PET-MAD-S 1.6 (machine-learned potential) run on TaInLiP3 (Ama2, #40) (remark: doubtful: it relaxed to a cell whose proportions differ from the given one's by over 8%) finished: volume of the unit cell = 529.3 Å³, number of formula units Z = 4, volume per atom = 22.05 Å³
PBEsol run on Ga2InLuO6 (R3, #146) finished: volume of the unit cell (hexagonal axes) = 346.3 Å³, number of formula units Z = 3
r2SCAN run on Au5SiSb (P4/mmm, #123) finished: volume of the unit cell (7 atoms) = 131.6 Å³
PBEsol run on ordered Si0.5Ge0.5 (I-4m2, #119) finished: volume of the unit cell (12 atoms) = 255.7 Å³
PET-OMat-S (machine-learned potential) run on AuCu4Sn (F-43m) finished: volume of the unit cell = 350.5 Å³, number of formula units Z = 4
PET-OMat-S (machine-learned potential) run on tetragonal SiS2 (I-42d) finished: volume of the unit cell (12 atoms) = 279.2 Å³
HSE06 run on BiCuSe2 (R-3m) finished: volume of the unit cell (hexagonal axes, Z = 3) = 271.2 Å³
optB88-vdW run on Ni3TeO6 (R3, #146) finished: volume of the unit cell (hexagonal axes) = 316.8 Å³, number of formula units Z = 3
r2SCAN run on AgCsTe2 (I4/mmm, #139) finished: volume of the unit cell = 581.3 Å³, number of formula units Z = 4
r2SCAN run on Ag3Au2 (Immm, #71) finished: volume of the unit cell = 174.0 Å³, number of atoms in the cell = 10
PET-OMat-S (machine-learned potential) run on SnGeSi3 (Cm, #8) finished: volume of the unit cell = 475.4 Å³, number of formula units Z = 4
r2SCAN run on Ir2Mg3La4 (P2/m, #10) finished: volume of the unit cell = 252.5 Å³, number of formula units Z = 1
PBE run on VWCN (R3m) finished: volume of the unit cell (hexagonal axes) = 119.1 Å³, number of atoms in the cell = 12
rev-vdW-DF2 run on H3Se2 (P1, #1) finished: volume of the unit cell = 168.3 Å³, number of formula units Z = 2
PBEsol run on Mo3W (Cmmm, #65) finished: volume of the unit cell = 123.5 Å³, number of formula units Z = 2
PET-MAD-S 1.6 (machine-learned potential) run on AlTi2N (P63/mmc, #194) finished: volume of the unit cell = 105.2 Å³, number of atoms in the cell = 8
PET-OMAD-S (machine-learned potential) run on ordered Cd0.5Hg0.5Se0.5Te0.5 (R3m, #160) finished: volume of the unit cell (hexagonal axes) = 376.5 Å³, number of atoms in the cell = 12, volume per atom = 31.37 Å³
r2SCAN run on Al4CuIr5 (P4/mmm, #123) finished: volume of the unit cell = 133.0 Å³, number of formula units Z = 1
r2SCAN run on Ru2VSi (Fm-3m, #225) (remark: not the ground state) finished: volume of the unit cell = 205.3 Å³, number of atoms in the cell = 16, volume per atom = 12.83 Å³
r2SCAN run on Ba2PbHfO6 (Fm-3m) finished: volume of the unit cell = 604.4 Å³, number of formula units Z = 4
LDA run on Co3TlAl2 (P4/mmm) finished: volume of the unit cell = 74.27 Å³, number of atoms in the cell = 6
PET-OMat-S (machine-learned potential) run on TiGeO4 (Pmn21, #31) finished: volume of the unit cell (12 atoms) = 122.8 Å³
PET-MAD-S 1.6 (machine-learned potential) run on ZnCuRbS2 (Cmme, #67) finished: volume of the unit cell = 464.4 Å³, number of atoms in the cell = 20
TM run on Cd2MgBe3Se6 (C2, #5) finished: volume of the unit cell (24 atoms) = 521.4 Å³, volume per atom = 21.72 Å³
AM05 run on alpha-Co (P63/mmc, #194) finished: volume of the unit cell = 20.56 Å³, number of atoms in the cell = 2, volume per atom = 10.28 Å³
MACE-MPA-0 (machine-learned potential) run on CrMo3Nb4 (P4/mmm, #123) finished: volume of the unit cell = 131.7 Å³, number of formula units Z = 1, volume per atom = 16.46 Å³
r2SCAN+rVV10 run on celestite (SrSO4) finished: volume of the unit cell = 302.2 Å³, number of formula units Z = 4
r2SCAN run on Ti6N5 (C2/m, #12) finished: volume of the unit cell (22 atoms) = 226.8 Å³
rev-vdW-DF2 run on SnPbO2 (P4mm, #99) finished: volume of the unit cell = 75.90 Å³, number of atoms in the cell = 4
TM run on NaAlSe2 (I4/mcm) finished: volume of the unit cell = 354.1 Å³, number of atoms in the cell = 16
r2SCAN run on CdCsSbP2 (C2/m, #12) finished: volume of the unit cell = 617.0 Å³, number of atoms in the cell = 20, volume per atom = 30.85 Å³
PBEsol run on NiSi2 (Cmce, #64) finished: volume of the unit cell = 302.7 Å³, number of formula units Z = 8, volume per atom = 12.61 Å³